{"compound": "amorphous Co51Fe29B20", "method": "r2SCAN", "remark": "a learned potential made the glass", "phonon contribution to the entropy at 300 K [k_B per atom]": 3.01, "zero-point energy per atom [meV/atom]": 48.7}
{"compound": "Nb6Mo5Rh", "space_group": "Immm", "method": "r2SCAN", "energy above the ground-state hull [meV/atom]": 0.0, "atomisation energy per atom [eV per atom]": 6.22, "total DOS at the Fermi energy [per eV per atom]": 0.55, "bare Sommerfeld coefficient [mJ/(mol K²)]": 15.6, "D_calc [g/cc]": 9.54}
{"compound": "NiCu₂Au", "space_group": "#119", "method": "r2SCAN", "energy above the ground-state hull [meV/atom]": 67, "atomisation energy per atom [eV per atom]": 3.93, "total DOS at the Fermi energy [per eV per atom]": 0.47, "bare Sommerfeld coefficient [mJ/(mol K²)]": 4.40, "D_calc [g/cc]": 12.49, "E_form (SOC) [eV per atom]": 0.017}
{"compound": "HfZrTiNi₃PdAs₄", "space_group": "#6", "method": "r2SCAN", "energy above the ground-state hull [meV/atom]": 28, "atomisation energy per atom [eV per atom]": 5.01, "total DOS at the Fermi energy [per eV per atom]": 0.15, "bare Sommerfeld coefficient [mJ/(mol K²)]": 3.7, "D_calc [g/cc]": 8.54, "E_form (SOC) [eV per atom]": -0.806}
{"compound": "CsCdP₃O₉", "space_group": "#62", "method": "r2SCAN", "molar heat capacity at constant volume at 50 K [J/(mol K)]": 66, "molar heat capacity at constant volume at 100 K [J/(mol K)]": 118, "molar heat capacity at constant volume at 200 K [J/(mol K)]": 186, "molar heat capacity at constant volume at 298 K [J/(mol K)]": 231, "molar heat capacity at constant volume at 600 K [J/(mol K)]": 300, "molar heat capacity at constant volume at 1000 K [J/(mol K)]": 329}
{"compound": "La8Ga2Al", "space_group": "Immm", "method": "r2SCAN", "energy above the ground-state hull [meV/atom]": 76, "atomisation energy per atom [eV per atom]": 3.99, "total DOS at the Fermi energy [per eV per atom]": 1.06, "bare Sommerfeld coefficient [mJ/(mol K²)]": 27.5, "D_calc [g/cc]": 6.28}
{"compound": "Hf3B4", "space_group": "Immm", "method": "PET-MAD, by thermodynamic integration", "uMLIP-predicted melting point [K]": 3057, "heat of fusion by a universal potential [kJ/mol]": 387.8, "volume change on fusion calculated with a universal interatomic potential [%]": 12.4}
{"compound": "IrPt₆Cu", "space_group": "#139", "method": "r2SCAN", "energy above the ground-state hull [meV/atom]": 60, "atomisation energy per atom [eV per atom]": 5.66, "total DOS at the Fermi energy [per eV per atom]": 0.96, "bare Sommerfeld coefficient [mJ/(mol K²)]": 18.16, "D_calc [g/cc]": 20.09, "E_form (SOC) [eV per atom]": -0.014}